Calculated properties

1. RbLuF4 (space group P4/mmm): PBE unit cell volume 97.86 Å³, number of formula units Z 1
2. BaAs (space group P-6m2): LDA volume of the conventional unit cell 136.2 Å³, number of formula units Z 2, volume per atom 34.04 Å³